First-principles data

palladium indium arsenide (Pd6InAs) (P4/mmm) by r2SCAN -> unscreened Drude plasma energy 2.58 eV, lowest unscreened intraband plasma energy over electric-field directions 2.50 eV, localized surface plasmon resonance quality factor −ε1/ε2 at 633 nm 0.15, absorptance averaged over the solar spectrum in the opaque limit 36 %, luminous transmittance of a 10 nm thick film 14 %, spectral width of the indefinite-permittivity range 0.00 eV
niobium gallium carbide (Nb3GaC) (Cmcm), Se at infinite dilution by r2SCAN (remark: it replaces Ga; with a chemical potential of -1.14 eV for the replaced atom) -> enthalpy of solution from the pure element -1.31 eV
Cu2HgSnTeS3 (Cm) by r2SCAN -> reflectance (λ = 450 nm) 27 %, reflectance (λ = 550 nm) 29 %, reflectance (λ = 633 nm) 30 %, reflectance (λ = 650 nm) 30 %
Ce2Y2FeCo3Si4 (Cmm2), (001) surface by RPBE -> N adsorption energy (RPBE) -1.14 eV